Computed values

Formula & Space group & Case & Method & Result \\
\hline
SrZr(BO3)2 & R-3 & - & r²SCAN & effective mass of electrons 2.40 m_0 \\
Mg$_2$SnTe$_4$ & I$\bar{4}$2m & - & HSE06 & elastic stiffness constant C$_{33}$ 31.57 GPa; elastic stiffness constant C$_{44}$ 16.81 GPa; ν$_{VRH}$ 0.281; speed of sound (longitudinal, polycrystalline) 2.780 km/s; aggregate shear-wave velocity V$_S$ 1.533 km/s; Debye temperature from elastic constants 153.3 K \\
YGa$_2$BO$_6$ & C2/c & n-type carriers & r2SCAN+SOC & peak thermoelectric power factor per relaxation time at 300 K 2.8 ×10¹⁰ W/(m K² s); peak thermoelectric power factor per relaxation time at 600 K 7.7 ×10¹⁰ W/(m K² s); peak thermoelectric power factor per relaxation time at 900 K 14 ×10¹⁰ W/(m K² s) \\
Rb3Mn2Br4Cl3 & Immm & - & r2SCAN+U+rVV10 & energy offset ΔE to the next same-spin valence band 0.00 eV \\
TiCoSi & P4/nmm & at 10 GPa & r²SCAN & V/N 12.5 Å³/atom \\
Cs2NaTiBr6 & Fm-3m & - & r²SCAN & V/N 33.2 Å³/atom \\
CsBa$_2$BiO$_5$ & Immm & - & r²SCAN & unsigned quadrupole coupling constant (QCC) of Ba 43.4 MHz; highest ν$_{NQR}$(Ba) 23.3 MHz; main component V$_{zz}$ of the EFG tensor at Bi 33.5 ×10²¹ V/m²; Bi quadrupolar asymmetry parameter η$_Q$ 0.48; unsigned quadrupole coupling constant (QCC) of Bi 342 MHz; highest ν$_{NQR}$(Bi) 55.9 MHz \\
Pr$_2$Br$_5$ & P2$_1$/m & - & r2SCAN+rVV10 & second-order elastic constant C$_{44}$ 21.5 GPa; second-order elastic constant C$_{55}$ 19.4 GPa; second-order elastic constant C$_{66}$ 17.9 GPa; second-order elastic constant C$_{15}$ -4.0 GPa; second-order elastic constant C$_{25}$ -3.2 GPa; second-order elastic constant C$_{35}$ -10.5 GPa \\
AlCrTiO$_6$ & P4$_2$nm & - & r2SCAN+U & relative change in magnetic moment per unit volumetric strain, (dM/M)/(dV/V) 2.65; inverse volume compressibility 235 GPa \\
K2UOs3O12 & C2 & - & r²SCAN & V/N 15.4 Å³/atom \\
Ba$_2$NiTe$_4$O$_{10}$Cl$_2$ & P$\bar{1}$ & - & r2SCAN+U & Néel point 0.84 K; molecular-field ordering temperature 2.4 K; Weiss constant θ -1.9 K; energy width of the spin-wave spectrum 0.69 meV; maximum magnon velocity 0.46 km/s \\
Li3YAc2Se6 & C2/m & - & r2SCAN+rVV10 & Bader partial charge averaged over Li sites 0.90 e; Bader partial charge averaged over Y sites 1.97 e; Bader partial charge averaged over Ac sites 1.98 e; Bader partial charge averaged over Se sites -1.44 e \\